FInS₄Sb₂ (C2/m, No. 12), p-type conduction
functional: HSE06+SOC
900 K Seebeck coefficient when doped to 1e+18 carriers per cubic centimeter: 722 μV K⁻¹
900 K Seebeck coefficient when doped to 1e+19 carriers per cubic centimeter: 524 μV K⁻¹
900 K Seebeck coefficient when doped to 1e+20 carriers per cubic centimeter: 327 μV K⁻¹
900 K Seebeck coefficient when doped to 1e+21 carriers per cubic centimeter: 149 μV K⁻¹